Calculated properties

| Compound | Space group | System | Theory | Remark | Result |
|---|---|---|---|---|---|
| film of crystalline Nb3AlN4 on a-Al2O3, with 2 interfacial O atoms per nm² | - | - | r2SCAN with HSE06 band edges | a learned potential made the glass; doubtful | p-type Schottky barrier height 4.345 eV |
| MgBa2As2 | Cmc2_1, #36 | Se substituting for As (SeAs), 4a (0, 0.44, 0.8) | r2SCAN+rVV10 with HSE06 band edges | - | E(0/+1) - E_VBM 1.44 eV; E_CBM - E(0/+1) 0.02 eV |